Calculated properties

Crystal; Symmetry; Functional; Result
Fe₃Al₄; No. 12; r2SCAN meta-GGA; "mean Bader charge on iron atoms -1.78 e; mean Bader charge on aluminum atoms 1.34 e"
La₃SbAsO; No. 11; r²SCAN+rVV10; "G 33.9 GPa; Young's modulus 84.6 GPa; ν 0.25; crystal density 5.84 g/cm3; B 55.4 GPa; elastic anisotropy index Aᵁ 0.69"